Crystal  Space group  Functional  Interband ε2 (0.5 eV)  Interband ε2 (0.75 eV)  Interband ε2 (1 eV)  Interband ε2 (1.25 eV)  Interband ε2 (1.5 eV)  Interband ε2 (2 eV)
tetragonal Zn4Sc3Ca  P4/mmm  r²SCAN  42  28  13  12  15  15